iron gallium telluride (FeGa$_{2}$Te$_{5}$) in Pmn2$_{1}$ | r²SCAN+rVV10 | maximum local magnetic moment 3.23 μ_B | magnetization 0.00 T | unsigned degree of spin polarisation at E$_{F}$ 0.00 % | energetic preference for ferromagnetism over the lowest-lying alternative ordering -130 meV per magnetic atom
CaMoO3 in Pnma | r²SCAN+U+rVV10 | maximum local magnetic moment 1.01 μ_B | magnetization 0.00 T | energetic preference for ferromagnetism over the lowest-lying alternative ordering -65 meV per magnetic atom
intermetallic Cr$_{3}$Ni$_{3}$Pd in P4/mmm | r2SCAN | maximum local magnetic moment 2.95 μ_B | magnetization 0.07 T | unsigned degree of spin polarisation at E$_{F}$ 12 % | energetic preference for ferromagnetism over the lowest-lying alternative ordering -228 meV per magnetic atom
MnFeRu2 in Pmm2 | r2SCAN | maximum local magnetic moment 3.29 μ_B | magnetization 0.00 T | unsigned degree of spin polarisation at E$_{F}$ 0.00 % | energetic preference for ferromagnetism over the lowest-lying alternative ordering -22 meV per magnetic atom
SrCu2F6 in Pnma | r2SCAN | maximum local magnetic moment 0.75 μ_B | magnetization 0.00 T | energetic preference for ferromagnetism over the lowest-lying alternative ordering -25 meV per magnetic atom
hexagonal iron selenide in P6$_{3}$/mmc | r²SCAN+rVV10 | maximum local magnetic moment 3.26 μ_B | magnetization 0.00 T | unsigned degree of spin polarisation at E$_{F}$ 0.00 % | energetic preference for ferromagnetism over the lowest-lying alternative ordering -169.5 meV per magnetic atom
barium scandium iridium oxide (Ba$_{3}$Sc$_{2}$IrO$_{9}$) in P$\bar{3}$m1 | r2SCAN | maximum local magnetic moment 1.12 μ_B | magnetization 0.00 T | energetic preference for ferromagnetism over the lowest-lying alternative ordering -35 meV per magnetic atom
Fe4Ir in I4/m | r2SCAN | maximum local magnetic moment 2.94 μ_B | magnetization 2.25 T | unsigned degree of spin polarisation at E$_{F}$ 18 % | energetic preference for ferromagnetism over the lowest-lying alternative ordering 115 meV per magnetic atom
intermetallic YSc$_{2}$Rh in Pnma | r2SCAN | maximum local magnetic moment 0.08 μ_B | magnetization 0.07 T | unsigned degree of spin polarisation at E$_{F}$ 11 %
intermetallic Sc$_{2}$MgFe in I4/mmm | r2SCAN | maximum local magnetic moment 2.73 μ_B | magnetization 0.20 T | unsigned degree of spin polarisation at E$_{F}$ 3 % | energetic preference for ferromagnetism over the lowest-lying alternative ordering 19 meV per magnetic atom
LiBaRuF6 in P21/c | r2SCAN (remark: the magnetic order is undecided) | maximum local magnetic moment 0.63 μ_B | magnetization 0.09 T | energetic preference for ferromagnetism over the lowest-lying alternative ordering 0.0 meV per magnetic atom
Ge2V3O8 in Cmce | HSE06 | maximum local magnetic moment 2.07 μ_B | magnetization 0.00 T | energetic preference for ferromagnetism over the lowest-lying alternative ordering -83.6 meV per magnetic atom
intermetallic Ti$_{2}$TaTl in P4/mmm | r2SCAN | maximum local magnetic moment 0.53 μ_B | magnetization 0.00 T | unsigned degree of spin polarisation at E$_{F}$ 0.00 % | energetic preference for ferromagnetism over the lowest-lying alternative ordering -5 meV per magnetic atom
Ca$_{3}$LaNi$_{2}$Co$_{2}$N$_{4}$ in P$\bar{4}$ | r2SCAN | maximum local magnetic moment 1.32 μ_B | magnetization 0.19 T | unsigned degree of spin polarisation at E$_{F}$ 86 % | energetic preference for ferromagnetism over the lowest-lying alternative ordering 12 meV per magnetic atom
intermetallic V$_{6}$ZnSn in P4/mmm | r2SCAN | maximum local magnetic moment 1.52 μ_B | unsigned degree of spin polarisation at E$_{F}$ 0.00 % | energetic preference for ferromagnetism over the lowest-lying alternative ordering -69 meV per magnetic atom
molybdenum chromium hydride (MoCr$_{3}$H$_{4}$) in P6$_{3}$/mmc | r2SCAN | maximum local magnetic moment 2.28 μ_B | magnetization 0.47 T | unsigned degree of spin polarisation at E$_{F}$ 39 %
mercury tantalum niobium sulfide (Hg$_{2}$TaNbS$_{4}$) in Pm | r²SCAN+rVV10 | maximum local magnetic moment 0.25 μ_B | magnetization 0.00 T | unsigned degree of spin polarisation at E$_{F}$ 0.00 % | energetic preference for ferromagnetism over the lowest-lying alternative ordering -16 meV per magnetic atom
copper titanium oxide (Cu$_{2}$Ti$_{3}$O$_{8}$) in C2/m | r²SCAN+U | maximum local magnetic moment 0.71 μ_B | magnetization 0.00 T | energetic preference for ferromagnetism over the lowest-lying alternative ordering -5 meV per magnetic atom
CaLaFeWO$_{6}$ in Pc | r²SCAN+U | maximum local magnetic moment 3.41 μ_B | magnetization 0.28 T | energetic preference for ferromagnetism over the lowest-lying alternative ordering -41 meV per magnetic atom
lanthanum yttrium germanide (La$_{5}$YGe$_{4}$) in P312 | r2SCAN (remark: the magnetic order is undecided) | maximum local magnetic moment 0.18 μ_B | magnetization 0.06 T | unsigned degree of spin polarisation at E$_{F}$ 36 %
sodium ruthenium oxide (NaRuO$_{3}$) in Imma | r2SCAN | maximum local magnetic moment 1.29 μ_B | magnetization 0.00 T | energetic preference for ferromagnetism over the lowest-lying alternative ordering -154 meV per magnetic atom
NiTeSe5 in P1 | r²SCAN+rVV10 | maximum local magnetic moment 1.21 μ_B | magnetization 0.00 T
titanium tungsten oxide (TiW$_{2}$O$_{7}$) in P$\bar{1}$ | r²SCAN+U+rVV10 | maximum local magnetic moment 0.45 μ_B | magnetization 0.21 T | energetic preference for ferromagnetism over the lowest-lying alternative ordering 8 meV per magnetic atom
intermetallic Fe$_{7}$Al$_{12}$ in P$\bar{1}$ | r2SCAN | maximum local magnetic moment 2.40 μ_B | magnetization 0.00 T | unsigned degree of spin polarisation at E$_{F}$ 0.00 % | energetic preference for ferromagnetism over the lowest-lying alternative ordering -6 meV per magnetic atom
strontium manganese zinc germanide (Sr$_{2}$Mn$_{3}$ZnGe$_{4}$) in P$\bar{4}$m2 | r2SCAN | maximum local magnetic moment 3.83 μ_B | magnetization 0.23 T | unsigned degree of spin polarisation at E$_{F}$ 57 % | energetic preference for ferromagnetism over the lowest-lying alternative ordering -101 meV per magnetic atom
Mn2FeAl3 in P4/mmm | PBEsol | maximum local magnetic moment 2.09 μ_B | magnetization 0.00 T | unsigned degree of spin polarisation at E$_{F}$ 0.00 % | energetic preference for ferromagnetism over the lowest-lying alternative ordering -21 meV per magnetic atom
CuZrTiS4 in Imma | r2SCAN (remark: the magnetic order is undecided) | maximum local magnetic moment 0.48 μ_B | magnetization 0.06 T | unsigned degree of spin polarisation at E$_{F}$ 57 % | energetic preference for ferromagnetism over the lowest-lying alternative ordering 2 meV per magnetic atom
FeCrTe5 in Cmcm | r²SCAN+rVV10 (remark: the magnetic order is undecided) | maximum local magnetic moment 3.23 μ_B | magnetization 0.00 T | unsigned degree of spin polarisation at E$_{F}$ 0.00 % | energetic preference for ferromagnetism over the lowest-lying alternative ordering -4 meV per magnetic atom
intermetallic Nb$_{3}$V$_{2}$Mn$_{7}$ in P4/mmm | r2SCAN | maximum local magnetic moment 3.62 μ_B | magnetization 0.00 T | unsigned degree of spin polarisation at E$_{F}$ 0.00 %
D019 Mn$_{3}$Ge | r2SCAN | maximum local magnetic moment 3.67 μ_B | magnetization 0.563 T | unsigned degree of spin polarisation at E$_{F}$ 27 % | energetic preference for ferromagnetism over the lowest-lying alternative ordering -88 meV per magnetic atom; vs lab value: ordered moment 2 μB (hexagonal, for Mn, neutron diffraction); Mn3Ge (D0_22, I4/mmm): saturation magnetisation 0.09 T (298 K)
chromium rhodium oxide (CrRhO$_{3}$) in R3c | r²SCAN+U | maximum local magnetic moment 2.42 μ_B | magnetization 0.69 T | energetic preference for ferromagnetism over the lowest-lying alternative ordering 6.2 meV per magnetic atom
gold ruthenium oxide (AuRuO$_{2}$) in P$\bar{4}$2$_{1}$m | r2SCAN | maximum local magnetic moment 0.75 μ_B | magnetization 0.00 T | unsigned degree of spin polarisation at E$_{F}$ 0.00 %